Simulation summary

With r²SCAN, we obtain for Li2CuPS4 (I-4) a wavenumber of the lowest-lying optical phonon at the Brillouin zone centre (negative if imaginary) of 90.01 1/cm, an average ε∞ of 5.214, an orientationally averaged refractive index in the long-wavelength limit of 2.283 and a Δn (ne − no) of 0.140.
Calculations on ZrRhPdAl (F-43m) with PET-MAD-S 1.6 (machine-learned potential) yield a wavenumber of the lowest-lying optical phonon at the Brillouin zone centre (negative if imaginary) of 94.61 1/cm.